First-principles data

crystal	symmetry	theory	result
tetragonal Mg2Ta7V2Be32C26	P4/mmm	r²SCAN	conventional cell volume (Z = 1) 556.8 Å³
tetragonal In5P4Sb	I-4m2	AM05	unit cell volume 544.6 Å³; number of atoms in the cell 20; volume per atom 27.23 Å³
tetragonal Sr4Hg5La	P4/mmm	SOGGA	cell volume 294.5 Å³; number of formula units Z 1
tetragonal TlInF3	I4/mmm	r²SCAN	conventional cell volume (Z = 4) 371.6 Å³; volume per atom 18.58 Å³